DFT results

| formula | space group | system | method | cleavage energy [J/m²] |
|---|---|---|---|---|
| trigonal Hf₂S₃Se | P3̄m1 | free-standing 2D crystal, 2 layers thick | PET-OMat-S+D3(BJ) (machine-learned potential) | 0.42 |
| monoclinic PbMn₂I₆ | C2/m | free-standing 2D crystal, 1-layer | HSE06+D3 | 0.13 |
| monoclinic Zr₂Sn₃S₇Se₃ | Cm | free-standing 2D crystal, 1-layer | rVV10 | 0.35 |
| PtSn2Nb2S10 | Cm | sheet, 1 layer | r²SCAN+rVV10 | 0.29 |
| HfZr2TiS8 | Pm | sheet, 2 layers | HSE06+D3 | 0.26 |
| Al2Te5 | C2/m | sheet, 1 layer | PET-OMat-S+D3(BJ) (machine-learned potential) | 0.32 |
| monoclinic MgAu₂F₈ | C2/m | free-standing 2D crystal, 1-layer | r²SCAN+D3(BJ) | 0.34 |
| SbSeCl | P21/m | sheet, 1 layer | PET-OMat-S+D3(BJ) (machine-learned potential) | 0.25 |